Crystal; Space group; Method; ρλ product along the least favorable axis [×10⁻¹⁶ Ω m²]
Cu3Au8; C2/m; r2SCAN meta-GGA; 11.4